First-principles data

Ba2 In1 Mg3 (space group R-3m) by r²SCAN => enthalpy of formation -0.24 eV/atom
MgCdCo2F8 (space group Cmmm) by r2SCAN+U => number of electrons in occupied 4d states per Cd atom 9.9, cadmium 4d band centre (filled states only, valence band top at zero) -6.39 eV, number of electrons in occupied 3d states per Co atom 7.1, cobalt 3d band centre (filled states only, valence band top at zero) -2.10 eV, number of electrons in occupied 2p states per F atom 5.8, fluorine 2p band centre (filled states only, valence band top at zero) -3.86 eV
Sc4Bi3Te (space group Cmmm) by r2SCAN+rVV10 => principal component of the electric field gradient at the tellurium site 1.09 ×10²¹ V/m², η_Q(Te) 0.54
Y2Pd4InSn (space group P-3m1) by r²SCAN => cell volume per atom 20.2 Å3/atom
Cs3 Rb1 Te2 (space group P-4m2), 0.5 GPa by r2SCAN+D3(BJ)-ATM => lowest zone-center optical phonon frequency (negative if imaginary) 35.65 cm-1, direction-averaged optical dielectric constant 3.348, long-wavelength refractive index n_∞ averaged over polarisation directions 1.830, birefringence (n_e − n_o) 0.001
Ga6 Pd7 Zr4 (space group Im-3m) by r²SCAN => imaginary part of the interband dielectric function at 3 eV 13, imaginary part of the interband dielectric function at 5 eV 10
Sn2 V1 (space group I4/mcm), (101)-oriented surface, t_film = 4.1 Å by r²SCAN => N(E) within ~0.2 eV of E_F 0.568 states/eV per atom
KRuTeO6 (space group P312) by r²SCAN => nearest-neighbour bond length d(Te–O) 1.94 Å, nearest-neighbour bond length d(Ru–O) 1.96 Å, nearest-neighbour bond length d(K–O) 2.74 Å
InSbS4 (space group Imma) by r2SCAN with spin–orbit coupling => VB spin splitting 0.00 meV, VB spin-splitting coefficient α 0.00 eV Å, SOC-induced conduction-band spin splitting 0.00 meV, conduction-band spin-splitting constant α 0.00 eV Å
Re2 S4 Se2 Ti1 (space group P3m1) by RPA@r2SCAN => enthalpy of formation -0.58 eV/atom
Cd1 Cu2 S4 Si1 (space group I-42m) by r²SCAN => stiffness matrix element C11 112 GPa, stiffness matrix element C12 73.6 GPa, stiffness matrix element C13 67.2 GPa, stiffness matrix element C33 99.7 GPa, stiffness matrix element C44 41.8 GPa, stiffness matrix element C66 44.9 GPa
P-3m1 SiTe2(01-11) on Fm-3m PbSe(100), fit 2 by r2SCAN+rVV10 => shortest distance across the interface 3.49 Å, interfacial dipole -0.460 eV
Er2(SO4)3 (space group Pbcn) by r²SCAN => m_e* along a 0.65 m_e, electron effective mass along the c axis 0.68 m_e, electron effective mass along [010] 0.79 m_e
chalcopyrite CuGaTe2 by r²SCAN => unit-cell edge length a 6.046 Å, c 12.029 Å; vs measured: a = 6.013, c = 11.92 Å (chalcopyrite)
Ba1 Cu2 Nb2 O7 (space group I4/mmm) by r²SCAN => N(E) within ~0.4 eV of E_F 0.587 states/eV per atom
Au1 Br3 I4 Rb8 (space group R-3m) by r2SCAN+rVV10 => average partial charge on rubidium by Bader partitioning 0.82 e, average partial charge on gold by Bader partitioning -0.80 e, average partial charge on iodine by Bader partitioning -0.81 e, average partial charge on bromine by Bader partitioning -0.84 e
Ni2 Pd3 (space group C2/c) by r²SCAN => volume scaling exponent of the magnetic moment 0.30
La2 Pt1 Si2 (space group C2/m) by r²SCAN => stiffness matrix element C46 -10.3 GPa
kyawthuite (BiSbO4), Bi_Sb by HSE => ε(2-/0) − E_v 2.86 eV, E_c − ε(2-/0) 1.44 eV
Hf1 O7 Si2 Sn1 (space group C2), negative charge carriers (e⁻) by HSE06 with spin–orbit coupling => Seebeck coefficient (1e+18 cm⁻³ doping, 900 K) -679 uV/K, Seebeck coefficient (1e+19 cm⁻³ doping, 900 K) -481 uV/K, Seebeck coefficient (1e+20 cm⁻³ doping, 900 K) -286 uV/K, Seebeck coefficient (1e+21 cm⁻³ doping, 900 K) -114 uV/K
Ge1 Hf1 O4 (space group I41/amd), V_O^{0}, relative to the pure elements, supercell of 36 atoms by rVV10 (remark: doubtful: it includes the strain energy of another functional's geometry) => formation enthalpy 3.48 eV
Ag1 In1 Mg2 Se4 (space group Cm), negative charge carriers (e⁻) by HSE06 with spin–orbit coupling => Seebeck coefficient (1e+18 cm⁻³ doping, 900 K) -414 uV/K, Seebeck coefficient (1e+19 cm⁻³ doping, 900 K) -225 uV/K, Seebeck coefficient (1e+20 cm⁻³ doping, 900 K) -84 uV/K
Br4 I2 In1 Tl1 Zn1 (space group C2) by HSE => cell volume per atom 36.4 Å3/atom
monoclinic AlNbO4 (space group C2/m), F on O's site, site 4i at 0.37 0 0.81 by r2SCAN with HSE06 band edges (remark: further charges may be stable) => ε(0/+) − E_v 3.61 eV
Cr1 Mn2 N1 Sn1 (space group P4/mmm) by r²SCAN => absolute value of the spin moment μ_S at the Cr site (SOC included) 2.64 μB, absolute value of the spin moment μ_S at the Mn site (SOC included) 3.34 μB
Ce4C2Br5 (space group Immm) by r2SCAN+rVV10 => calculated E_gap 0.00 eV
Mg1 Mn2 O12 V4 (space group C2) by r2SCAN+U shifted to the HSE06 gap => index of refraction along b at a wavelength of 589 nm 2.26, principal refractive index at 589 nm (23° from a) 2.31, principal index of refraction at λ = 589 nm with vibration direction 47° from c 2.44
Al2 P1 Sb1 (space group I-42d) by perturbation theory (r2SCAN) => high-frequency dielectric constant used as input to AMSET 9.1
Cs2Li2SiO4 (space group P-1) by r²SCAN => cell volume per atom 16.0 Å3/atom
MgHgO2 (space group R-3m) by a search for surface states (r2SCAN) => calculated band gap of the surface at the semilocal level 2.40 eV
Al9 In1 Sb10 (space group P1), V_Sb^{0} (site 3 of 10), relative to the pure elements, supercell of 40 atoms by AM05 (remark: doubtful: it includes the strain energy of another functional's geometry) => formation enthalpy 3.13 eV
Mn1 Se5 Ta2 (space group Cmcm) by r2SCAN+rVV10 => saturation magnetisation μ_0M_s 0.20 T, spin polarisation at the Fermi level -51 %